Calculated properties

With r2SCAN, we obtain for Cr5GaSi2 in I4/mcm, tetragonal (remark: the magnetic order is undecided) a net magnetic moment of 1.22 μB/formula unit.

With r2SCAN+rVV10, we obtain for Y5AsSe4 in Immm, orthorhombic a net magnetic moment of 0.00 μB/formula unit.

With HSE06, we obtain for NaZnBO3 in C2/c, monoclinic a net magnetic moment of 0.00 μB/formula unit.

With PBEsol, we obtain for MgFeTe2 in P-4m2, tetragonal (remark: not the ground state) a net magnetic moment of 3.96 μB/formula unit.